r2SCAN+rVV10 predicts that ordered MoTe1.5Se0.5 (P-6m2) (for T = 300 K) has a frequency below which phonons contribute 50% of κ_L of 55 1/cm and a frequency below which phonons contribute 90% of κ_L of 102 1/cm.